Simulation summary

| crystal | space group | functional | remark | result |
|---|---|---|---|---|
| Ti3Ru2Sn3 | P-62m | MACE-MPA-0 (machine-learned potential) | - | unit-cell volume (Z = 1) 141.8 Å³; volume per atom 17.72 Å³ |
| KLiS | P63/mmc | DFT-r2SCAN | - | conventional cell volume (6 atoms) 136.4 Å³ |
| KBiTe2 | R-3m | DFT-HSE06 | - | conventional cell volume (hexagonal axes) 444.5 Å³; number of formula units Z 3 |
| Rh4Zn3Bi | I4/mmm | PET-MAD-S 1.6 (machine-learned potential) | - | unit cell volume 234.7 Å³; number of formula units Z 2 |
| LiSrCuCl6 | P312 | DFT-r2SCAN | - | unit cell volume (Z = 1) 216.4 Å³ |
| Al5InSb6 | P31m | RPBE | - | volume of the conventional unit cell (Z = 1) 383.6 Å³ |
| SrCaZnN2 | I4mm | SevenNet-0 (machine-learned potential) | - | cell volume V (Z = 2) 179.7 Å³ |
| zirconium diselenide | P4_2/nmc | PET-OMAD-S+D3(BJ) (machine-learned potential) | - | conventional cell volume (Z = 2) 134.9 Å³; volume per atom 22.48 Å³ |
| AlGaSi2O6 | P31m | MACE-MPA-0 (machine-learned potential) | - | volume of the conventional unit cell (10 atoms) 116.2 Å³ |
| YRu2Ge2 | I4/mmm | DFT-r2SCAN | - | volume of the unit cell 176.4 Å³; number of formula units Z 2 |
| TiSiO4 | F-43m | DFT-PBEsol | - | unit-cell volume (Z = 4) 494.5 Å³ |
| CsAc2AgS4 | Cmcm | r2SCAN+rVV10 | - | cell volume 965.4 Å³; number of atoms in the cell 32 |
| Sc4Ni8Pt8ZnAu3 | Fmm2 | PET-OMat-S (machine-learned potential) | - | volume of the conventional unit cell 1458 Å³; number of formula units Z 4 |
| Ca3Hg2As4 | C2/m | SOGGA | - | volume of the unit cell (18 atoms) 411.2 Å³; volume per atom 22.84 Å³ |
| Li8TiO6 | P6_3cm | rigid-ion Morse (force field) | - | cell volume (30 atoms) 293.0 Å³ |
| GdIr4Be | Cmmm | DFT-r2SCAN | - | conventional cell volume (24 atoms) 375.1 Å³; volume per atom 15.63 Å³ |
| RbCoCl3 | P63/mmc | r2SCAN+rVV10 | - | volume of the unit cell (Z = 2) 243.8 Å³ |
| RbMn3CrO8 | R-3m | r2SCAN+rVV10 | - | volume of the unit cell (hexagonal axes, Z = 3) 574.5 Å³ |
| cesium hexafluoroaurate | P3m1 | DFT-r2SCAN | - | unit cell volume 171.5 Å³; number of atoms in the cell 8; volume per atom 21.44 Å³ |
| L12 Pt3In | - | CHGNet 0.3.0 (machine-learned potential) | - | cell volume (Z = 1) 66.47 Å³; volume per atom 16.62 Å³ |
| CsNpGeI6 | C2 | r2SCAN+U | - | unit cell volume (18 atoms) 941.0 Å³ |
| Sr2Ge3Si | Fmmm | DFT-r2SCAN | - | volume of the unit cell 1215 Å³; number of formula units Z 8 |
| ThGe4S6 | P-1 | r2SCAN+rVV10 | - | unit cell volume (Z = 1) 277.8 Å³; volume per atom 25.25 Å³ |
| GeGaSbS4 | I-4m2 | DFT-PBE | - | cell volume 298.7 Å³; number of formula units Z 2 |
| ScTi2In | Cmcm | DFT-r2SCAN | - | cell volume 323.8 Å³; number of formula units Z 4 |
| Mn2CoGe | F-43m | DFT-HSE06 | doubtful: the run may have ended in a false, metastable or unconverged electronic or spin state | cell volume V 214.6 Å³; number of atoms in the cell 16 |
| Ga3O4F | Pnnm | DFT-r2SCAN | - | cell volume (32 atoms) 415.7 Å³ |
| rubidium hexabromotellurate | I4/m | DFT-r2SCAN | - | cell volume 644.5 Å³; number of atoms in the cell 18 |
| MoW3O12 | P1 | PET-OMat-S (machine-learned potential) | - | conventional cell volume (16 atoms) 227.2 Å³ |
| YbSn | P4/mmm | r2SCAN+rVV10 | - | cell volume 51.74 Å³; number of atoms in the cell 2; volume per atom 25.87 Å³ |
| MnPt5 | P4/mmm | DFT-r2SCAN | - | unit-cell volume 181.0 Å³; number of formula units Z 2; volume per atom 15.08 Å³ |
| ZrAlC2 | P4/mmm | DFT-r2SCAN | - | volume of the unit cell (4 atoms) 46.83 Å³; volume per atom 11.71 Å³ |